Simulation summary

## Fe9ScZr2 (space group No. 166)
r2SCAN results
mean Bader basin volume (Sc): 11.3 Å³
mean Bader basin volume (Zr): 14.5 Å³
mean Bader basin volume (Fe): 14.6 Å³

## Bi4F15 (space group No. 167)
r2SCAN results
mean Bader basin volume (Bi): 14.3 Å³
mean Bader basin volume (F): 15.6 Å³

## AlCTa2 (space group No. 160)
r2SCAN results
mean Bader basin volume (Ta): 15.0 Å³
mean Bader basin volume (Al): 16.4 Å³
mean Bader basin volume (C): 10.6 Å³

## B2C4Ca9Cl8 (space group No. 63)
r2SCAN results
mean Bader basin volume (Ca): 13.5 Å³
mean Bader basin volume (B): 5.8 Å³
mean Bader basin volume (C): 24.8 Å³
mean Bader basin volume (Cl): 29.9 Å³

## C10H13CuN3O6 (space group No. 2)
r2SCAN+rVV10 results
mean Bader basin volume (N): 12.6 Å³
mean Bader basin volume (H): 4.6 Å³
mean Bader basin volume (Cu): 11.2 Å³
mean Bader basin volume (C): 8.3 Å³
mean Bader basin volume (O): 16.1 Å³

## Cl8H2RbSb (space group No. 2)
r2SCAN+rVV10 results
mean Bader basin volume (Rb): 28.8 Å³
mean Bader basin volume (Sb): 12.2 Å³
mean Bader basin volume (H): 3.8 Å³
mean Bader basin volume (Cl): 31.7 Å³

## Sc6RuSn2 (space group P-62m)
r2SCAN results
mean Bader basin volume (Sc): 13.5 Å³
mean Bader basin volume (Ru): 41.0 Å³
mean Bader basin volume (Sn): 40.4 Å³

## AgCaSTe2Y (space group No. 63)
r2SCAN+rVV10 results
mean Bader basin volume (Ag): 20.4 Å³
mean Bader basin volume (Ca): 14.9 Å³
mean Bader basin volume (Y): 15.5 Å³
mean Bader basin volume (Te): 39.8 Å³
mean Bader basin volume (S): 26.9 Å³

## F6MgNiSr (space group No. 163)
r2SCAN+U results
mean Bader basin volume (Sr): 17.6 Å³
mean Bader basin volume (Mg): 4.4 Å³
mean Bader basin volume (Ni): 8.8 Å³
mean Bader basin volume (F): 15.5 Å³

## C15H11AsOS2 (space group Cc)
r2SCAN+rVV10 results
mean Bader basin volume (C): 11.4 Å³
mean Bader basin volume (H): 6.6 Å³
mean Bader basin volume (As): 23.3 Å³
mean Bader basin volume (O): 13.7 Å³
mean Bader basin volume (S): 26.8 Å³

## La6Sb2Zn (space group No. 189)
r2SCAN+rVV10 results
mean Bader basin volume (La): 29.7 Å³
mean Bader basin volume (Zn): 30.8 Å³
mean Bader basin volume (Sb): 41.9 Å³

## BaO6SbV (space group No. 163)
r2SCAN results
mean Bader basin volume (Ba): 25.7 Å³
mean Bader basin volume (V): 6.2 Å³
mean Bader basin volume (Sb): 9.2 Å³
mean Bader basin volume (O): 15.4 Å³

## NaO2 (space group No. 61)
r2SCAN results
mean Bader basin volume (Na): 8.1 Å³
mean Bader basin volume (O): 15.0 Å³

## Ag3F7Te (space group No. 36)
r2SCAN results
mean Bader basin volume (Ag): 21.2 Å³
mean Bader basin volume (Te): 13.4 Å³
mean Bader basin volume (F): 14.4 Å³

## CS4Sc5 (space group No. 87)
r2SCAN results
mean Bader basin volume (Sc): 10.4 Å³
mean Bader basin volume (C): 19.3 Å³
mean Bader basin volume (S): 24.2 Å³

## BaF12V4 (space group No. 139)
r2SCAN+U results
mean Bader basin volume (Ba): 20.7 Å³
mean Bader basin volume (V): 8.9 Å³
mean Bader basin volume (F): 14.9 Å³